{"formula": "rhombohedral BiFeO3", "sg": "R3c", "xc": "r²SCAN", "conventional cell volume (hexagonal axes) [Å³]": 372.9, "number of formula units Z": 6}
{"formula": "AlSc2Zn16", "sg": "R3m, no. 160", "xc": "r²SCAN", "conventional cell volume (hexagonal axes, 57 atoms) [Å³]": 853.3, "volume per atom [Å³]": 14.97}
{"formula": "zirconia", "sg": "P4/nmm, no. 129", "xc": "PBE", "conventional cell volume (Z = 2) [Å³]": 64.14}
{"formula": "Mg2O6Sn3Zn", "sg": "Pm, no. 6", "xc": "rev-vdW-DF2", "conventional cell volume (Z = 1) [Å³]": 193.0, "volume per atom [Å³]": 16.09}
{"formula": "WMoSe2S2", "sg": "P-6m2", "xc": "HSE06+D3", "conventional cell volume [Å³]": 106.4, "number of atoms in the cell": 6}
{"formula": "As4BePb2Zn", "sg": "P1, no. 1", "xc": "PET-MAD-S 1.6 (machine-learned potential)", "conventional cell volume [Å³]": 401.3, "number of formula units Z": 2}
{"formula": "CuPt-type As2GaIn", "xc": "r2SCAN+rVV10", "conventional cell volume (hexagonal axes) [Å³]": 303.6, "number of formula units Z": 3, "volume per atom [Å³]": 25.30}
{"formula": "CuLaO2", "sg": "P4/nmm, no. 129", "xc": "r²SCAN", "conventional cell volume (Z = 2) [Å³]": 112.3}
{"formula": "AlCd3", "sg": "P4/mmm, no. 123", "xc": "PET-OMAD-S (machine-learned potential)", "conventional cell volume [Å³]": 80.09, "number of atoms in the cell": 4, "volume per atom [Å³]": 20.02}
{"formula": "TiAu5Zn4", "sg": "P4/mmm", "xc": "PBEsol", "conventional cell volume [Å³]": 155.8, "number of atoms in the cell": 10}
{"formula": "Ag4NiTe4", "sg": "Pca21, no. 29", "xc": "r2SCAN+rVV10", "conventional cell volume (72 atoms) [Å³]": 1606, "volume per atom [Å³]": 22.31}
{"formula": "Al4BrClI2Te4", "sg": "P1, no. 1", "xc": "HSE06+D3", "conventional cell volume [Å³]": 445.0, "number of atoms in the cell": 12}